{"formula": "Ni2SeS", "sg": "#81", "xc": "r2SCAN+rVV10", "net magnetic moment [μB/formula unit]": 0.00}
{"formula": "K2NbBr4F2", "sg": "#12", "xc": "r2SCAN+rVV10", "net magnetic moment [μB/formula unit]": 0.00}
{"formula": "V3CrIr6", "sg": "#11", "xc": "r²SCAN", "net magnetic moment [μB/formula unit]": 0.00}
{"formula": "Mg3FeSi2O8", "sg": "#26", "xc": "PBEsol", "remark": "other calculations of this phase find no net moment", "net magnetic moment [μB/formula unit]": 4.00}